strained cells' levels (r2SCAN, without spin-orbit coupling) predicts that TlYP2Se6 (space group P21) has a DP constant for holes of 2.6 eV.

strained cells' levels (r2SCAN, without spin-orbit coupling) gives zinc-blende GaP (space group F-43m) a DP constant for holes of 2.4 eV.

strained cells' levels (r2SCAN, without spin-orbit coupling) gives Cu2SiSe3 (space group Cc) a DP constant for holes of 1.8 eV.

strained cells' levels (r2SCAN, without spin-orbit coupling) predicts that Ag2BeSiTe4 (space group I-42m) (temperature: 900, bands: hse06, carriers: holes, doping: 19) has a DP constant for holes of 2.5 eV.

strained cells' levels (r2SCAN, without spin-orbit coupling) gives V₂NbCu₇Li₂Te₁₂ (space group Cmm2, No. 35) (temperature: 600, bands: hse06, carriers: holes, doping: 19) a DP constant for holes of 2.0 eV.

strained cells' levels (r2SCAN, without spin-orbit coupling) gives Y₂O₄ (space group C2/m, No. 12) a DP constant for holes of 2.0 eV.